Computed values

At the r2SCAN level, the (10-14) surface of Ni3Cu (space group R-3m) (ending in Ni3Cu over Ni3Cu) shows a displacement of surface nickel atoms away from the middle of the slab of -0.04 Å and a displacement of surface copper atoms away from the middle of the slab of 0.06 Å.